First-principles data

DFT-r2SCAN predicts that the point defect V_Zn× (site 8 of 8) in Zn₈SSe₇ in R3m, #160 (48 atoms per supercell, pure elements as reference) has a defect formation energy of 3.87 eV.

DFT-r2SCAN gives Nb₄SiC₃ MAX phase a colour parameter L* of 79, a CIELAB a* of 0.00, a b* of 1 and a CIELAB chroma C* of 1.